Computed values

1. NaPbNbTcO₆ [Cm, No. 8]: r2SCAN unit cell volume 246.8 Å³, number of atoms in the cell 20, volume per atom 12.34 Å³
2. Ta₅W₄Ru [P4/mmm, No. 123]: r2SCAN conventional cell volume 165.8 Å³, number of atoms in the cell 10, volume per atom 16.58 Å³
3. Sr16Sn7PoO32 [P2/m]: r2SCANh unit cell volume 843.4 Å³, number of atoms in the cell 56
4. BaSn₃O₄ [P-3m1, No. 164]: r2SCAN unit cell volume 374.7 Å³, number of formula units Z 2
5. Y₅ScSe₃S₃ [Cm, No. 8]: HSE06 unit cell volume 525.4 Å³, number of formula units Z 2
6. LuVF6 [C2/m]: r2SCAN+U unit cell volume 258.6 Å³, number of formula units Z 2, volume per atom 16.16 Å³
7. Mo₂Ga [I4/mmm, No. 139]: TPSS cell volume V (6 atoms) 91.53 Å³, volume per atom 15.25 Å³
8. Zr₄Au₂ZnHg [Cmmm, No. 65]: r2SCAN cell volume 314.1 Å³, number of formula units Z 2
9. Co3Cu4Al [P3m1]: EAM (force field) unit-cell volume 95.68 Å³, number of atoms in the cell 8
10. TiNbZn4 [F-43m]: HSE12 unit cell volume (Z = 4) 358.3 Å³
11. Pb2Se3 [C2/m]: optB86b-vdW volume of the conventional unit cell 291.0 Å³, number of formula units Z 2
12. 2H delafossite copper indium oxide: PBE cell volume 113.8 Å³, number of formula units Z 2
13. rubidium nickel fluoride (RbNiF₃) [Pm-3m, No. 221]: LDA cell volume V (Z = 1) 61.97 Å³
14. KCaH₃ [Pnma, No. 62]: HSE06 unit cell volume (Z = 4) 353.0 Å³
15. CdCoCl₄ [C2/m, No. 12]: rev-vdW-DF2 unit cell volume (Z = 2) 269.7 Å³
16. silicon pyrophosphate (SiP₂O₇) [P6₃/m, No. 176]: MACE-MPA-0 (machine-learned potential) unit cell volume 240.4 Å³, number of atoms in the cell 20
17. Ca₂La₂S₅ [C2/m, No. 12]: PBE unit cell volume 508.3 Å³, number of formula units Z 2
18. YSc2RhGa3Ge2 [Amm2]: r2SCAN volume of the unit cell (Z = 2) 323.8 Å³, volume per atom 17.99 Å³
19. Hg2BeTe3 [I4/mmm]: r2SCAN conventional cell volume (12 atoms) 309.0 Å³
20. AlBN₂ [P-3m1, No. 164]: LDA unit-cell volume (Z = 2) 94.56 Å³
21. STGS (Sr₃Ga₃TaSi₂O₁₄) [P321, No. 150]: r2SCAN volume of the unit cell 303.4 Å³, number of formula units Z 1
22. WMoS3Se [P3m1]: rev-vdW-DF2 volume of the conventional unit cell 111.6 Å³, number of formula units Z 1
23. AlVTe₂O₈ [P2₁/c, No. 14]: optB86b-vdW unit cell volume 614.9 Å³, number of atoms in the cell 48, volume per atom 12.81 Å³
24. Mg₂HfO₄ [C2/m, No. 12]: SCAN cell volume (Z = 2) 175.3 Å³